DFT results

With r²SCAN, we obtain for SnSb4As3 (P-3m1, trigonal) a volume of the unit cell of 458.9 Å³, a number of formula units Z of 2 and a volume per atom of 28.68 Å³.
Calculations on Ba2TiSnO6 (Pmm2) with r²SCAN yield a volume of the unit cell (Z = 1) of 135.5 Å³.
Calculations on SrMg5 (F-43m, cubic) with PBEsol yield a volume of the unit cell (24 atoms) of 642.9 Å³.
Calculations on NaTeO3 (R3) with r²SCAN yield a volume of the unit cell (hexagonal axes, 30 atoms) of 377.4 Å³.
With Vashishta (force field), we obtain for keatite (SiO2) a volume of the unit cell of 491.0 Å³ and a number of atoms in the cell of 36.
Calculations on ScAlO3 (Pm-3m) with revTPSS yield a volume of the unit cell (5 atoms) of 47.55 Å³ and a volume per atom of 9.510 Å³.
Calculations on RbAgH2Br4 (I222) with HSE06 yield a volume of the unit cell (Z = 2) of 472.7 Å³.
Calculations on CaIrSi (Pnma, orthorhombic) with r²SCAN yield a volume of the unit cell (12 atoms) of 213.5 Å³.
Calculations on hexagonal ZnSe with PET-MAD-S 1.6 (machine-learned potential) yield a volume of the unit cell of 91.14 Å³ and a number of atoms in the cell of 4.
With PBEsol, we obtain for Na2PbI4 (Cmmm, orthorhombic) a volume of the unit cell (14 atoms) of 526.6 Å³ and a volume per atom of 37.61 Å³.
Calculations on LaLu2O3N (Pnma, orthorhombic) with r²SCAN yield a volume of the unit cell (28 atoms) of 382.2 Å³ and a volume per atom of 13.65 Å³.
Calculations on Li2BaGeSe4 (I-42m, tetragonal) with r2SCAN+rVV10 yield a volume of the unit cell of 406.2 Å³ and a number of atoms in the cell of 16.
Calculations on PbGe7Te8 (R3m, rhombohedral) with r2SCAN+rVV10 yield a volume of the unit cell (hexagonal axes) of 1361 Å³ and a number of formula units Z of 3.
With r2SCAN+U, we obtain for Ra2FeRuO6 (R-3m, rhombohedral) a volume of the unit cell (hexagonal axes) of 855.0 Å³, a number of formula units Z of 6 and a volume per atom of 14.25 Å³.
With PET-MAD-S 1.6 (machine-learned potential), we obtain for TiVMoSi6 (P2, monoclinic) a volume of the unit cell (9 atoms) of 117.9 Å³ and a volume per atom of 13.10 Å³.
Calculations on GeSi3O8 (Immm, orthorhombic) with PBE yield a volume of the unit cell of 204.9 Å³ and a number of atoms in the cell of 24.
With r²SCAN, we obtain for La2Pd4InAl (P-3m1) a volume of the unit cell (8 atoms) of 172.0 Å³ and a volume per atom of 21.50 Å³.
Calculations on ErMn2H6 (F-43m, cubic) with r²SCAN yield a volume of the unit cell (36 atoms) of 285.5 Å³ and a volume per atom of 7.930 Å³.
With LDA, we obtain for Zr2MoRu (Fm-3m, cubic) a volume of the unit cell (16 atoms) of 271.2 Å³.
Calculations on KClF6 (R-3, rhombohedral) with PET-MAD-S 1.6 (machine-learned potential) yield a volume of the unit cell (hexagonal axes, 24 atoms) of 331.9 Å³.
With PBEsol, we obtain for Pr3Ga5O12 (Ia-3d) a volume of the unit cell of 1984 Å³, a number of formula units Z of 8 and a volume per atom of 12.40 Å³.
Calculations on VSn2Se6 (P-31m, trigonal) with r2SCAN+rVV10 (remark: not the ground state; doubtful) yield a volume of the unit cell of 219.9 Å³, a number of atoms in the cell of 9 and a volume per atom of 24.43 Å³.
Calculations on La5PdSe4 (I4/mmm) with r2SCAN+rVV10 yield a volume of the unit cell of 563.4 Å³ and a number of formula units Z of 2.
Calculations on BaCu2GeSe2S2 (P3121, trigonal) with r²SCAN yield a volume of the unit cell (24 atoms) of 558.7 Å³.
Calculations on SrCaAg2 (P4/mmm, tetragonal) with r²SCAN yield a volume of the unit cell (4 atoms) of 109.2 Å³.
Calculations on Ca2InAlF8 (P2/m, monoclinic) with r²SCAN yield a volume of the unit cell (12 atoms) of 178.4 Å³.
With PBEsol, we obtain for Ti4CdSiC2 (P-6m2, hexagonal) a volume of the unit cell of 108.4 Å³, a number of atoms in the cell of 8 and a volume per atom of 13.56 Å³.
Calculations on Al3B5As8 (Pm, monoclinic) with PBE+D3(BJ) yield a volume of the unit cell of 259.1 Å³, a number of atoms in the cell of 16 and a volume per atom of 16.19 Å³.
Calculations on Rh4Zn3Ge (P4/mmm, tetragonal) with r²SCAN yield a volume of the unit cell of 106.6 Å³, a number of formula units Z of 1 and a volume per atom of 13.32 Å³.
With r2SCAN-L, we obtain for pyrite-type PtAs2 a volume of the unit cell (Z = 4) of 222.4 Å³.
Calculations on Cr6IrSi (Pm-3, cubic) with r²SCAN yield a volume of the unit cell of 103.8 Å³ and a number of formula units Z of 1.
With HSE06, we obtain for Ag2O3 (Fdd2, orthorhombic) a volume of the unit cell of 507.7 Å³ and a number of formula units Z of 8.